Simulation summary

ZrNi4Si2 [P42/mnm] by r2SCAN → average Bader volume per Zr atom 13.3 Å^3, average Bader volume per Ni atom 12.0 Å^3, average Bader volume per Si atom 13.1 Å^3
Li2YPuS4 [P2/m] by r2SCAN → average Bader volume per Li atom 4.0 Å^3, average Bader volume per Y atom 14.3 Å^3, average Bader volume per Pu atom 19.9 Å^3, average Bader volume per S atom 31.4 Å^3
Ca[B(OH)4]2 [P-1] by r2SCAN+rVV10 → average Bader volume per Ca atom 11.6 Å^3, average Bader volume per H atom 1.7 Å^3, average Bader volume per B atom 1.2 Å^3, average Bader volume per O atom 14.3 Å^3
CuGe13Si17P [Pm] by r2SCAN → average Bader volume per Cu atom 17.4 Å^3, average Bader volume per Ge atom 22.5 Å^3, average Bader volume per Si atom 19.6 Å^3, average Bader volume per P atom 25.0 Å^3
tetragonal Ti2CoIr2CuGa2 [P-4m2] by r2SCAN → average Bader volume per Ti atom 9.1 Å^3, average Bader volume per Co atom 12.6 Å^3, average Bader volume per Ir atom 21.3 Å^3, average Bader volume per Cu atom 12.5 Å^3, average Bader volume per Ga atom 12.1 Å^3
hexagonal CaCuSn [P-6m2] by r2SCAN → average Bader volume per Ca atom 14.2 Å^3, average Bader volume per Cu atom 21.5 Å^3, average Bader volume per Sn atom 32.3 Å^3
orthorhombic Ru5RhAl6 [Cmmm] by r2SCAN → average Bader volume per Ru atom 21.6 Å^3, average Bader volume per Rh atom 21.0 Å^3, average Bader volume per Al atom 4.9 Å^3
orthorhombic LaMg4 [Immm] by r2SCAN → average Bader volume per La atom 31.6 Å^3, average Bader volume per Mg atom 24.4 Å^3
monoclinic CrH2Cl6 [C2/c] by r2SCAN+U+rVV10 → average Bader volume per Cr atom 8.5 Å^3, average Bader volume per H atom 3.9 Å^3, average Bader volume per Cl atom 28.8 Å^3
tetragonal K2RaSnPo4 [I-42m] by r2SCAN+rVV10 → average Bader volume per K atom 22.8 Å^3, average Bader volume per Ra atom 34.7 Å^3, average Bader volume per Sn atom 27.8 Å^3, average Bader volume per Po atom 53.1 Å^3
cubic K2SeBr6 [Fm-3m] by r2SCAN+rVV10 → average Bader volume per K atom 23.1 Å^3, average Bader volume per Se atom 15.4 Å^3, average Bader volume per Br atom 36.0 Å^3
Pd5Zn2In [Pbam] by r2SCAN → average Bader volume per Pd atom 16.6 Å^3, average Bader volume per Zn atom 11.7 Å^3, average Bader volume per In atom 14.6 Å^3
monoclinic Y3RhCu3 [C2/m] by r2SCAN → average Bader volume per Y atom 16.9 Å^3, average Bader volume per Rh atom 24.0 Å^3, average Bader volume per Cu atom 22.2 Å^3
CaYPd5P2 [P4/mmm] by r2SCAN → average Bader volume per Ca atom 11.7 Å^3, average Bader volume per Y atom 14.4 Å^3, average Bader volume per Pd atom 18.6 Å^3, average Bader volume per P atom 15.5 Å^3
monoclinic Ca8RhZn2 [C2/m] by r2SCAN → average Bader volume per Ca atom 19.3 Å^3, average Bader volume per Rh atom 63.5 Å^3, average Bader volume per Zn atom 58.3 Å^3
hexagonal Zr5Si4 [P6_3/mcm] by r2SCAN → average Bader volume per Zr atom 15.1 Å^3, average Bader volume per Si atom 22.5 Å^3
tetragonal Ca2FeAgN [P4/mmm] by r2SCAN → average Bader volume per Ca atom 13.7 Å^3, average Bader volume per Fe atom 18.9 Å^3, average Bader volume per Ag atom 32.8 Å^3, average Bader volume per N atom 14.9 Å^3
ScNbSnC [P63mc] by r2SCAN → average Bader volume per Sc atom 10.7 Å^3, average Bader volume per Nb atom 14.3 Å^3, average Bader volume per Sn atom 27.3 Å^3, average Bader volume per C atom 14.2 Å^3
TaNb2In [Cmmm] by r2SCAN → average Bader volume per Ta atom 18.5 Å^3, average Bader volume per Nb atom 18.0 Å^3, average Bader volume per In atom 20.9 Å^3
triclinic Sr3Si2B6O16 [P-1] by r2SCAN → average Bader volume per Sr atom 16.5 Å^3, average Bader volume per Si atom 2.7 Å^3, average Bader volume per B atom 1.3 Å^3, average Bader volume per O atom 14.0 Å^3
Rh2Sn5 [C2/c] by r2SCAN → average Bader volume per Rh atom 20.5 Å^3, average Bader volume per Sn atom 22.0 Å^3
tetragonal ScTiCu4 [P4/mmm] by r2SCAN → average Bader volume per Sc atom 10.6 Å^3, average Bader volume per Ti atom 10.4 Å^3, average Bader volume per Cu atom 15.7 Å^3
tetragonal CoRuGa2 [P4/mmm] by r2SCAN → average Bader volume per Co atom 12.2 Å^3, average Bader volume per Ru atom 16.2 Å^3, average Bader volume per Ga atom 11.2 Å^3
tetragonal CaRh4P3 [P4/mmm] by r2SCAN → average Bader volume per Ca atom 12.0 Å^3, average Bader volume per Rh atom 16.0 Å^3, average Bader volume per P atom 14.6 Å^3